Simulation summary

At the r2SCAN level, Pt3Bi2 (Ibam) shows a states at the Fermi level per eV per atom of its element (Pt 5d) of 0.26, a states at the Fermi level per eV per atom of its element (Bi 6s) of 0.034 and a states at the Fermi level per eV per atom of its element (Bi 6p) of 0.29. According to r²SCAN+rVV10, Zr5Si3(0001)/SnSe2(0001) has a shortest distance across of 2.57 Å and an interface dipole of -2.66 eV. At the r2SCAN level, Al3InAs4 (P-43m, no. 215) (T = 600 K) shows a lattice thermal conductivity of 13 W/(m K), an isotopically pure lattice thermal conductivity of 13 W/(m K), a lattice thermal conductivity in 100 nm grains of 6.6 W/(m K), a lattice thermal diffusivity of 7.9 mm²/s, an isochoric heat capacity of 1.67 MJ/(m³ K) and a heat capacity weighted anharmonic linewidth percent of frequency of 0.95. At the r2SCAN level, ZnCuMg2 (Cmcm, no. 63) shows a unscreened plasma energy of free electrons of 5.94 eV, a least unscreened plasma energy over polarisations of 4.42 eV, a lowest plasmon of 11.69 eV, a plasmonic quality −ε1/ε2 at 633 nm of 1.6, a sunlight absorbed by an opaque piece of 20 % and a daylight through a 10 nm film of 20 %.